crystal & symmetry & method & cell volume V [Å³] & number of formula units Z \\
\hline
Al$_5$Cu$_2$Ir$_2$Ni & No. 8 & r2SCAN & 284.8 & 2 \\